Calculated properties

* B2 PdCa: PBE volume of the unit cell 44.21 Å³, number of atoms in the cell 2
* Cu₅AgPt₄ (P4/mmm, tetragonal): EAM (force field) volume of the unit cell (10 atoms) 131.6 Å³
* cadmium oxide (CdO) (I4/mcm, tetragonal): PBEsol volume of the unit cell 271.9 Å³, number of atoms in the cell 16
* MgCaS₂O₈ (P3̄m1, trigonal): MS-B86bl volume of the unit cell (Z = 1) 155.7 Å³
* tetragonal LLTO (Ti₂LiLaO₆): MACE-MPA-0 (machine-learned potential) volume of the unit cell 118.6 Å³, number of atoms in the cell 10
* Pt₂NdO₄ (P4₂/mmc, tetragonal): r2SCAN+rVV10 volume of the unit cell (14 atoms) 191.1 Å³
* AlB2-type ZrB2 (P6/mmm): r2SCAN volume of the unit cell (Z = 1) 30.85 Å³
* AlPtRhTi (I4̄m2, tetragonal): r2SCAN-L volume of the unit cell (Z = 2) 117.0 Å³, volume per atom 14.63 Å³
* ZnCdTe2 (P-4m2): PET-OMAD-S (machine-learned potential) volume of the unit cell 124.1 Å³, number of atoms in the cell 4
* wurtzite GaAs (P63mc): PET-OMat-S (machine-learned potential) volume of the unit cell (4 atoms) 95.25 Å³
* ScSiS₃ (P3̄1m, trigonal): r2SCAN+D3(BJ)+SOC volume of the unit cell 212.1 Å³, number of atoms in the cell 10, volume per atom 21.21 Å³
* PuZr2Si2Te2 (I4/mmm): PBE volume of the unit cell (14 atoms) 307.3 Å³, volume per atom 21.95 Å³
* Ir₃LuB₂ (P6/mmm, hexagonal): PBEsol volume of the unit cell 78.13 Å³, number of formula units Z 1
* α-lithium oxide: PBEsol volume of the unit cell (Z = 4) 96.00 Å³
* SnRhY (P6̄2m, hexagonal): r2SCAN volume of the unit cell 188.5 Å³, number of formula units Z 3
* Zn₅Ba₆O₁₅ (R32, rhombohedral): PBEsol volume of the unit cell (hexagonal axes) 1126 Å³, number of atoms in the cell 78
* BiAu₃Mg₂ (P4/mmm, tetragonal): PBEsol volume of the unit cell (Z = 1) 115.8 Å³, volume per atom 19.30 Å³
* Al₄Mg (R3̄m, rhombohedral): PBE volume of the unit cell (hexagonal axes) 264.1 Å³, number of formula units Z 3
* Al₂Na₂STeSe₂ (C2, monoclinic): PBEsol volume of the unit cell 422.6 Å³, number of formula units Z 2
* Ni₂PAs (P6̄m2, hexagonal): PET-OMat-S (machine-learned potential) volume of the unit cell 53.74 Å³, number of formula units Z 1
* PtBrCl (Cm, monoclinic): r2SCAN+D4 volume of the unit cell (6 atoms) 152.5 Å³
* Cu₃La₂Ca (P4/mmm, tetragonal): PET-OMat-S (machine-learned potential) volume of the unit cell (Z = 1) 142.7 Å³, volume per atom 23.78 Å³
* NaCl-type cesium fluoride: AM05 volume of the unit cell (8 atoms) 220.1 Å³
* Al₃InAs₂Sb₂ (Pmm2, orthorhombic): PBE volume of the unit cell (8 atoms) 225.3 Å³, volume per atom 28.16 Å³
* IrAu₃OF₄ (Cmmm, orthorhombic): r2SCAN volume of the unit cell (Z = 2) 335.3 Å³, volume per atom 18.63 Å³
* TiNi7 (P-6m2): r2SCAN volume of the unit cell (8 atoms) 87.71 Å³
* ZnMgSe₂ (R3m, rhombohedral): revPBE volume of the unit cell (hexagonal axes) 636.8 Å³, number of atoms in the cell 24, volume per atom 26.53 Å³
* PbLaAlS4 (P21): r2SCAN volume of the unit cell (14 atoms) 369.7 Å³, volume per atom 26.41 Å³
* SnGaLaCa (Amm2, orthorhombic): PBEsol volume of the unit cell 227.0 Å³, number of atoms in the cell 8
* K2CaH2Br2 (P4/mmm): r2SCAN+D3(BJ) volume of the unit cell 198.7 Å³, number of formula units Z 1, volume per atom 28.39 Å³
* Nb4Co2N (Fd-3m): r2SCAN volume of the unit cell (Z = 16) 1561 Å³
* stannite-type ZnCu₂GeTe₄: PBEsol volume of the unit cell 426.3 Å³, number of formula units Z 2, volume per atom 26.64 Å³